DFT results

| formula | space group | theory | result |
|---|---|---|---|
| Sn3Se4TeS | Cm | r²SCAN+rVV10 | cell volume 485.5 Å³; number of formula units Z 2 |
| Ba2Ni9B6 | R-3c | r2SCAN | cell volume (hexagonal axes) 1239 Å³; number of atoms in the cell 102 |
| AgHg2O2F | C2/m | r²SCAN+rVV10 | cell volume 203.9 Å³; number of atoms in the cell 12 |
| AlMg4Sc3 | Immm | r2SCAN | cell volume (16 atoms) 350.2 Å³ |
| Sn3SiO8 | P2/m | r2SCAN | cell volume 132.1 Å³; number of formula units Z 1 |
| Nb2Ta2Ti2C3 | C2/m | rev-vdW-DF2 | cell volume 246.3 Å³; number of atoms in the cell 18; volume per atom 13.68 Å³ |
| Ru2Mo2Ti3 | R-3m | r2SCAN | cell volume (hexagonal axes) 315.4 Å³; number of formula units Z 3 |
| Al5FeMn4 | P4/mmm | r2SCAN | cell volume 136.7 Å³; number of atoms in the cell 10 |